- AmWO₄ (americium tungsten oxide) [C2/c, no. 15]: r2SCAN+U magnetic moment per atom 1.17 μ_B/atom
- Sc₅ZnIn₄ intermetallic [P4/mmm, no. 123]: DFT-r2SCAN magnetic moment per atom 0.00 μ_B/atom
- Ba₂Cu₂Se₃ (barium copper selenide) [Pnma, no. 62]: DFT-r2SCAN magnetic moment per atom 0.00 μ_B/atom
- TaNb7Si8O32 [I-42m]: DFT-r2SCAN (remark: the magnetic order is undecided) magnetic moment per atom 0.00 μ_B/atom
- CrCoF₆ (chromium cobalt fluoride) [R3̄, no. 148]: DFT-PBEsol magnetic moment per atom 0.12 μ_B/atom
- Eu [Im-3m]: rVV10 (remark: in its own antiferromagnetic order) magnetic moment per atom 0.00 μ_B/atom
- GaAlZnCoSc₄ [R3m, no. 160]: vdW-DF2 magnetic moment per atom 0.08 μ_B/atom
- Sc4Mg3Hf [P4/mmm]: DFT-r2SCAN magnetic moment per atom 0.00 μ_B/atom
- CeMg₁₂ intermetallic [I4/mmm, no. 139]: DFT-r2SCAN magnetic moment per atom 0.00 μ_B/atom
- Cr2NiCu [P4/mmm]: SCAN+rVV10 magnetic moment per atom 0.00 μ_B/atom
- Li₂MnHfO₄ (lithium manganese hafnium oxide) [I4̄m2, no. 119]: r2SCAN+U magnetic moment per atom 0.00 μ_B/atom
- Ni4In [Imma]: r2SCAN+rVV10 magnetic moment per atom 0.30 μ_B/atom
- Ga₂Ir₂CoTi₂Mg [P4̄m2, no. 115]: DFT-r2SCAN magnetic moment per atom 0.00 μ_B/atom
- Mg₂RhPd₉ intermetallic [P4/mmm, no. 123]: DFT-r2SCAN magnetic moment per atom 0.00 μ_B/atom
- YCuIn intermetallic [P6̄2m, no. 189]: r2SCAN+rVV10 magnetic moment per atom 0.00 μ_B/atom
- TaVMoCu intermetallic [F4̄3m, no. 216]: DFT-PBEsol magnetic moment per atom 0.05 μ_B/atom